DFT results

| compound | space group | method | result |
|---|---|---|---|
| Rb3SiTe3 | C2/m, monoclinic | PBEsol | conventional cell volume 1118 Å³; number of atoms in the cell 28 |
| NbTi2O6 | P42/mnm, tetragonal | PBE0 | volume of the unit cell 196.6 Å³; number of formula units Z 2 |
| C2GeSi2 | R-3m, rhombohedral | r²SCAN | unit-cell volume (hexagonal axes) 412.6 Å³; number of formula units Z 6 |
| NaCaInF6 | P3 | r²SCAN | unit-cell volume (Z = 1) 104.2 Å³; volume per atom 11.58 Å³ |